ZrNiRhPt (Pmmm, no. 47) / r²SCAN / interband imaginary permittivity ε″ at 0.5 eV 13 / interband imaginary permittivity ε″ at 0.75 eV 19 / interband imaginary permittivity ε″ at 1 eV 21 / interband imaginary permittivity ε″ at 1.25 eV 21 / interband imaginary permittivity ε″ at 1.5 eV 19 / interband imaginary permittivity ε″ at 2 eV 29
BaPdPtSn₂ (P4/nmm, no. 129) / r²SCAN / interband imaginary permittivity ε″ at 0.5 eV 50 / interband imaginary permittivity ε″ at 0.75 eV 58 / interband imaginary permittivity ε″ at 1 eV 42 / interband imaginary permittivity ε″ at 1.25 eV 26 / interband imaginary permittivity ε″ at 1.5 eV 23 / interband imaginary permittivity ε″ at 2 eV 11